According to r2SCAN+rVV10 with HSE06 band edges, a bilayer with ZrNBr on top of In2Se3-oct (remark: this method failed a lab check: barrier for holes) has a valence band offset ΔEv (positive if lower in ZrNBr) of 0.115 eV. At the r2SCAN+rVV10 with HSE06 band edges level, a bilayer with PtTe₂ on top of WSe₂ (remark: this method failed a lab check: barrier for holes) shows a valence band offset ΔEv (positive if lower in PtTe₂) of -0.651 eV. At the r2SCAN+rVV10 with HSE06 band edges level, a bilayer with BiI₃ on top of PtSeTe (remark: this method failed a lab check: barrier for holes) shows a valence band offset ΔEv (positive if lower in BiI₃) of 1.944 eV. According to r2SCAN+rVV10 with HSE06 band edges, a bilayer with WSeS on top of ZrSeS (remark: this method failed a lab check: barrier for holes) has a valence band offset ΔEv (positive if lower in WSeS) of -0.329 eV. At the r2SCAN+rVV10 with HSE06 band edges level, a bilayer with PbI₂ on top of MoSi₂N₄ (remark: this method failed a lab check: barrier for holes) shows a valence band offset ΔEv (positive if lower in PbI₂) of 0.823 eV.